{"compound": "PtNiCr2N", "space_group": "P4/mmm", "method": "BEEF-vdW", "remark": "doubtful: the cell and its end members may not have kept one structure", "energy relative to the composition-weighted average of Ni3PtN and Cr3PtN in their Pm-3m forms [meV/atom]": -33.89}